Task: estimate the r2SCAN result for YMg2Sn2 [No. 63].
Answer: E_f -0.42 eV atom⁻¹

Task: estimate the PET-OMat-S (machine-learned potential) result for In2GaSb3 [No. 119].
Answer: E_f -0.11 eV atom⁻¹

Task: estimate the TM result for MoCd4 [Im-3m].
Answer: E_f 0.79 eV atom⁻¹

Task: estimate the HSE06+D3 result for Pb7MgTi12O32 [No. 8].
Answer: E_f -2.60 eV atom⁻¹